Calculated properties

With DFT (r2SCAN), we obtain for Pd<sub>8</sub>Au<sub>2</sub>P [Immm] a Pd 4d PDOS per atom integrated over occupied states of 9.3, a centroid of the occupied Pd 4d PDOS (E<sub>F</sub> = 0) of -2.50 eV, an Au 5d PDOS per atom integrated over occupied states of 9.7, a centroid of the occupied Au 5d PDOS (E<sub>F</sub> = 0) of -4.00 eV, a P 3p PDOS per atom integrated over occupied states of 3.2 and a centroid of the occupied P 3p PDOS (E<sub>F</sub> = 0) of -5.70 eV.
Calculations on La<sub>2</sub>IrZn<sub>7</sub> [P-4m2] with DFT (r2SCAN) yield a La 5d PDOS per atom integrated over occupied states of 2.7, a centroid of the occupied La 5d PDOS (E<sub>F</sub> = 0) of -2.13 eV, a La 4f PDOS per atom integrated over occupied states of 0.2, a centroid of the occupied La 4f PDOS (E<sub>F</sub> = 0) of -1.52 eV, an Ir 5d PDOS per atom integrated over occupied states of 8.4 and a centroid of the occupied Ir 5d PDOS (E<sub>F</sub> = 0) of -2.32 eV.